Sr3V0.5Ti1.5O7 (I4/mmm), chemically disordered alloy by r2SCAN+U => volume 13 Å³/atom
Hf4AsC2S (P-6m2) by DFT (r2SCAN) => volume 15 Å³/atom